Simulation summary

With r2SCAN+U, we obtain for orthorhombic LaYNiO<sub>4</sub> (Cmc2<sub>1</sub>) a total spin moment of 0.00 μB/formula unit.
Calculations on monoclinic CaSc<sub>4</sub>O<sub>6</sub> (C2/m) with r2SCAN yield a total spin moment of 0.00 μB/formula unit.